Simulation summary

1. RuTaAs in F$\bar{4}$3m, cubic, As-site vacancy: r2SCAN with HSE06 band edges 300 K emission peak width (FWHM) for capture of a VBM hole by the 0 charge state 0.19 eV
2. K2ThSeS2 in C2/m, Th on K's site, site 2d at 0 0.5 0.5: r2SCAN+rVV10 with HSE06 band edges 300 K emission peak width (FWHM) for capture of a VBM hole by the +2 charge state 0.32 eV
3. V$_{2}$Te$_{2}$O$_{9}$ in P2$_{1}$/c, monoclinic, Te self-interstitial: r2SCAN with HSE06 band edges 300 K emission peak width (FWHM) for capture of a VBM hole by the +3 charge state 0.52 eV
4. F4 Mo1 O2 Rb2 in #40, Mo-site vanadium: r2SCAN with HSE06 band edges PL FWHM (300 K, electron capture, initial charge 0) 0.79 eV
5. perovskite strontium hafnium sulfide in Pnma, orthorhombic, substitutional Nb on the Hf site: r2SCAN with HSE06 band edges (remark: further charges may be stable) 300 K emission peak width (FWHM) for capture of a VBM hole by the 0 charge state 0.32 eV